Computed values

* 2H-Si0.5Ge0.5, under biaxial strain of -2.4% in the (0001) plane: HSE06@PBE calculated VBM–CBM gap 0.8 eV; vs lab value: Si0.5Ge0.5 (alloy, amorphous): optical gap = 1.45 eV (film, hydrogenated a-Si,Ge:H, about 50 at.% Ge, glow discharge, Tauc plot)